First-principles data

When SmNaP$_4$O$_{12}$ [P2$_1$/c] is calculated with r2SCAN meta-GGA, the n(Sm 5d) per atom summed over filled states is 1.1, the centroid of the occupied Sm 5d PDOS (E$_{VBM}$ = 0) is -3.40 eV, the n(P 3p) per atom summed over filled states is 1.1, the centroid of the occupied P 3p PDOS (E$_{VBM}$ = 0) is -5.50 eV, the n(O 2p) per atom summed over filled states is 5.0 and the centroid of the occupied O 2p PDOS (E$_{VBM}$ = 0) is -2.63 eV.

When Ca2ScPd3 [P4/mmm] is calculated with r2SCAN meta-GGA, the elastic tensor component C$_{11}$ is 106 GPa, the elastic tensor component C$_{12}$ is 60.4 GPa, the elastic tensor component C$_{13}$ is 51.6 GPa, the elastic tensor component C$_{33}$ is 110 GPa, the elastic tensor component C$_{44}$ is 28.2 GPa and the elastic tensor component C$_{66}$ is 30.9 GPa.

When U$_3$RhCs$_2$O$_{12}$ [R$\bar{3}$m] is calculated with r²SCAN shifted to the HSE06 gap, the refractive index in the long-wavelength limit is 2.27, the clamped-ion dielectric permittivity ε(∞) is 5.17, the refractive index at 589 nm is 2.30, the birefringence in the long-wavelength limit is 0.217, the birefringence at 589 nm is 0.368 and the optical absorption edge at 1 μm⁻¹ (direct transitions only) is 1.59 eV.

We ran r2SCAN meta-GGA on YBO$_3$ [R$\bar{3}$c] and found that its n(Y 4d) per atom summed over filled states is 1.1, its centroid of the occupied Y 4d PDOS (E$_{VBM}$ = 0) is -3.01 eV, its n(B 2p) per atom summed over filled states is 1.0, its centroid of the occupied B 2p PDOS (E$_{VBM}$ = 0) is -4.19 eV, its n(O 2p) per atom summed over filled states is 4.9 and its centroid of the occupied O 2p PDOS (E$_{VBM}$ = 0) is -2.48 eV.

We ran HSE06 hybrid DFT on Sn$_2$Hf$_3$S$_8$ [C2/m] and found that its calculated minimum direct band gap is 1.62 eV, its calculated E$_g$^SOC is 1.27 eV and its calculated direct band gap with SOC is 1.61 eV.

When SnGe8C [R3m] is calculated with DFT (PBEsol) (remark: without LO-TO splitting), the maximum zone-center phonon frequency (no LO-TO splitting) is 608 1/cm.

We ran r2SCAN meta-GGA on IrGe$_4$ [P3$_1$21] and found that its Fermi-level density of states g(E$_F$) in the presence of SOC is 0.22 per eV per atom.

When CsRbK2H4 [I4/mmm] is calculated with r²SCAN+rVV10, the E above hull is 31 meV per atom, the energy of cohesion is 1.87 eV per atom and the density is 2.40 g cm⁻³.

We ran r²SCAN+rVV10 on WV$_4$Zr [F$\bar{4}$3m] (at 3 GPa) and found that its mean atomic volume is 14.8 Å³/atom.

We ran HSE06+SOC on electrons in ZrHf$_3$Sr$_4$O$_{12}$ [P$\bar{1}$] and found that its thermopower S with 1e+18 carriers/cm³ at 600 K is -614 μV K⁻¹, its thermopower S with 1e+19 carriers/cm³ at 600 K is -418 μV K⁻¹, its thermopower S with 1e+20 carriers/cm³ at 600 K is -238 μV K⁻¹ and its thermopower S with 1e+21 carriers/cm³ at 600 K is -99 μV K⁻¹.

We ran r2SCAN meta-GGA on a (21$\bar{3}$4)-oriented alpha-NaFeO2-type HfSrN$_2$ surface (top layer HfSrN2, then HfSrN2) and found that its surface energy is 1.21 J m⁻².

We ran r2SCAN meta-GGA on Ba$_3$GeO$_5$ [I4/mcm] and found that its germanium electric field gradient (V$_{zz}$) is -2.49 ×10²¹ V/m², its Ge quadrupolar asymmetry parameter η$_Q$ is 0.00, its magnitude of the Ge quadrupole coupling constant is 11.8 MHz and its frequency of the uppermost Ge NQR line is 1.97 MHz.

We ran r2SCAN meta-GGA on LaNiCu4 [P-6m2] and found that its Drude plasma energy is 4.0 eV, its RMS Fermi speed is 0.46 ×10⁶ m/s, its total DOS at the Fermi level (both spins) is 0.45 per eV per atom, its Eliashberg coupling constant λ is 0.28, its transport electron-phonon coupling constant is 0.30 and its phonon energy at 50% of the integrated transport EPC strength λ$_{tr}$ is 13 meV.

We ran r2SCAN meta-GGA on Ni$_6$NbGe [P$\bar{6}$m2] and found that its ε$_1$ at 633 nm is 1.6 and its imaginary dielectric function ε$_2$(633 nm) is 40.

We ran WC on AlZnFe$_2$ [I4/mmm] (spins ferromagnetic) and found that its mean density of states in a window of roughly ±0.4 eV centred on E$_F$ is 0.682 states/eV per atom, its spin polarisation in the vicinity of the Fermi level is -56.83 % and its largest atomic spin magnetic moment is 2.331 μ_B.

We ran r2SCAN meta-GGA on FeAu4 [I4/mmm] and found that its logarithmic volume derivative of the magnetic moment is 0.28 and its K is 152 GPa.

We ran r²SCAN+rVV10 on amorphous GeAsTe (atomic ratio Ge:As:Te = 24:32:44) (remark: a learned potential made the glass) and found that its harmonic specific heat at 500 K is 0.252 J/(g K) and its harmonic specific heat at 600 K is 0.253 J/(g K).

We ran r2SCAN meta-GGA on GaPt$_2$Ca$_2$ [C2/c] and found that its calculated E$_{gap}$ is 0.00 eV.

We ran DFT (PBEsol) on Ni$_5$Fe [P4/mmm] (+1% biaxial strain in the (001) plane) and found that its out-of-plane strain ε$_⊥$ for the (001) orientation is -1.099 %.

We ran r2SCAN meta-GGA on W$_3$B$_2$ [P4/mbm] and found that its reflectance at 450 nm is 54 %, its reflectance at 550 nm is 63 %, its reflectance at 633 nm is 70 % and its reflectance at 650 nm is 71 %.

When CsKNpF6 [P-31c] is calculated with r²SCAN+U, the ΔH$_f$ is -3.56 eV per atom.

When Zr$_4$ScAs$_5$ [Immm] is calculated with r2SCAN meta-GGA, the mean atoms-in-molecules (AIM) charge on Sc is 1.63 e, the mean atoms-in-molecules (AIM) charge on Zr is 1.69 e and the mean atoms-in-molecules (AIM) charge on As is -1.68 e.

We ran HSE06 hybrid DFT on HoLiO$_2$ [P2$_1$/c] and found that its clamped-ion dielectric permittivity ε(∞) is 3.31, its optical refractive index is 1.82, its optical anisotropy Δn is 0.026, its sub-bandgap reflectance is 0.084 and its α$_e$ is 5.27 Å³ per formula unit.

We ran r2SCAN meta-GGA on HfLi$_2$S$_3$ [C2/m] and found that its ∂E$_g$/∂p is -59.2 meV/GPa, its calculated hydrostatic deformation potential of the gap (dE_g/dlnV) is 3.02 eV, its calculated volume deformation potential of the minimum direct band gap is 3.07 eV and its K is 51.1 GPa.

When Sr2CaSe3 [Immm] (at 300 K) is calculated with r²SCAN+rVV10, the ω at 50% κ$_{ph}$ accumulation (100 nm grains) is 82 1/cm and the ω at 90% κ$_{ph}$ accumulation (100 nm grains) is 130 1/cm.

We ran r2SCAN meta-GGA on CaGeO$_3$ wollastonite (+0.8% biaxial strain in the (001) plane) and found that its longest Ge bond length in the first coordination shell is 1.804 Å and its out-of-plane strain ε$_⊥$ for the (001) orientation is -0.624 %.

We ran r²SCAN+SOC on Sr3Sn2 [P43212] and found that its spin-splitting energy ΔE (VB) is 28 meV and its spin splitting of the conduction band is 6 meV.

When Pd$_2$MgSr$_2$ [C2/m] is calculated with r2SCAN meta-GGA, the magnesium electric field gradient (V$_{zz}$) is 0.09 ×10²¹ V/m², the Mg quadrupolar asymmetry parameter η$_Q$ is 0.15, the magnitude of the Mg quadrupole coupling constant is 0.423 MHz and the frequency of the uppermost Mg NQR line is 0.126 MHz.

When Ta9W [P4/m] is calculated with r2SCAN meta-GGA, the calculated E$_{gap}$ is 0.00 eV.

When CsDyTe4 [P4/nbm] is calculated with r²SCAN+rVV10, the mean atomic volume is 36.6 Å³/atom.

We ran r²SCAN+U on Ca3YMn4O12 [Pm] and found that its elastic tensor component C$_{46}$ is 1.8 GPa.

When GeSi$_2$ [I4$_1$/amd] is calculated with r2SCAN meta-GGA, the mean atomic volume is 20.9 Å³/atom.